First-principles data

With HSE, we obtain for CoFeO₅P(001) (#62) (outermost layer 2 O, subsurface Fe, from the bulk band edges) a surface ionization energy of 7.2 eV.
With SCAN+rVV10, we obtain for a (110) film of Al2PAs (about 8 Å thick) an ionization energy of 5.9 eV.
Calculations on Br₅KPb₂(112) (#140) (outermost layer half a layer of Br, subsurface Br, from the bulk band edges) with r2SCAN+rVV10 yield a surface ionization energy of 6.8 eV.
Calculations on Pb substituting for Sb (site 2 of 2) in a sheet of InSbSe (1 in 12) with r²SCAN (remark: doubtful) yield an ionization energy of 5.1 eV.
Calculations on the (101) surface of K2NiO2 (I4/mmm) (ending in K over O, from the bulk band edges) with r2SCAN+U yield a surface ionization energy of 3.7 eV.
With r2SCAN+rVV10, we obtain for Ge₃SeTe₂(101̄0) (#156) (outermost layer half a layer of GeTe, subsurface GeTe, from the bulk band edges) a surface ionization energy of 4.8 eV.
Calculations on a (010) film of AgInS₃Ti (about 8 Å thick (on the ordered crystal's own axes), with Li for the outermost In) with vdW-DF3-opt1 yield an ionization energy of 4.6 eV.
With r²SCAN, we obtain for the (11-20) surface of Al3TaN4 (P63mc) a surface ionization energy of 4.1 eV.
With r2SCAN+rVV10, we obtain for the (111̄) surface of natroxalate (C₂Na₂O₄) a surface ionization energy of 6.1 eV.
Calculations on the (121) surface of TmVO3 (Pnma) (ending in 2 O over 2 O and O, from the bulk band edges) with r2SCAN+U (remark: 4f levels left out) yield a surface ionization energy of 4.8 eV.
With HSE06+D3(BJ), we obtain for a sheet of ordered Sn₀.₆Ge₀.₄Se₂ (#12) (1 layer) a surface ionization energy of 6.3 eV.
With HSE, we obtain for MnO₃Se(001) (#14) (outermost layer O, subsurface Se, from the bulk band edges) a surface ionization energy of 6.5 eV.
Calculations on B₂MoS₄(0001) (#166) with r2SCAN+rVV10 yield a surface ionization energy of 5.5 eV.
With HSE, we obtain for huntite-type B₄O₁₂Sc₃Y(112̄3) (outermost layer O, subsurface 2 O and B, from the bulk band edges) a surface ionization energy of 7.9 eV.
With r²SCAN, we obtain for FK₂O₃P(001) (#62) (outermost layer K, subsurface 2 O, from the bulk band edges) a surface ionization energy of 5.2 eV.
With r2SCAN+rVV10, we obtain for Bi₂F₁₂Zn(011) (#2) (outermost layer F, subsurface F and F, from the bulk band edges) a surface ionization energy of 11.1 eV.
With r²SCAN, we obtain for CN₂O₂Yb₂(101̄0) (#164) (outermost layer half a layer of CN₂, subsurface YbO, from the bulk band edges) a surface ionization energy of 5.6 eV.
With HSE, we obtain for 9R-BaMnO₃(011̄2) (outermost layer half a layer of O, subsurface Ba, from the bulk band edges) a surface ionization energy of 5.8 eV.
Calculations on AsSbSnZn(001) (#9) (outermost layer half a layer of SbAs, subsurface ZnSn, from the bulk band edges) with HSE yield a surface ionization energy of 4.9 eV.
Calculations on BaF₂O₇Si₂Y₂(103̄) (#2) (outermost layer half a layer of O, subsurface half a layer of O and F, from the bulk band edges) with r²SCAN yield a surface ionization energy of 7.3 eV.
Calculations on a sheet of ordered Sb₂Se₀.₅Te₂.₅ (#10) (2 layers) with r2SCAN+D3(BJ) yield a surface ionization energy of 4.9 eV.
Calculations on MnS₂Zn(112̄0) (#156) with r²SCAN yield a surface ionization energy of 6.0 eV.
Calculations on the (011) surface of Bi2Te2O5(TeO3)2 (P21/c) (ending in O over BiTeO, O and TeO, from the bulk band edges) with r²SCAN yield a surface ionization energy of 5.8 eV.
With r2SCAN+rVV10, we obtain for Ag₂AlInSe₄(101) (#82) (outermost layer Ag, subsurface Se and Ag, from the bulk band edges) a surface ionization energy of 5.7 eV.
Calculations on orthorhombic ErMnO₃(001) (5.2 Å film) with TASK yield a surface ionization energy of 5.4 eV.
Calculations on the (101) surface of MgHgCd2S4 (I-42m) (ending in half a plane of Hg over S, from the bulk band edges) with HSE yield a surface ionization energy of 7.1 eV.
Calculations on 6H-Ba₃NiO₉Ru₂(0001) (outermost layer half a layer of Ni, subsurface BaO₃, from the bulk band edges) with r2SCAN+U yield a surface ionization energy of 4.6 eV.
With r²SCAN, we obtain for the (0001) surface of YAgS2 (R-3m) a surface ionization energy of 5.3 eV.
With r²SCAN, we obtain for B₂BaO₆Zr(101̄4) (#167) (outermost layer O, subsurface B, O, O and BaZr, from the bulk band edges) a surface ionization energy of 7.2 eV.
With HSE, we obtain for orthorhombic Ca₂Ge(100) (outermost layer Ca, subsurface Ca, from the bulk band edges) a surface ionization energy of 2.5 eV.
With GGA-PBEsol, we obtain for the (101) surface of InGa2Te4 (I-42m) (10.9 Å film) a surface ionization energy of 4.9 eV.
Calculations on In₂PbS₄(101) (#62) (outermost layer S, subsurface In, from the bulk band edges) with HSE yield a surface ionization energy of 7.1 eV.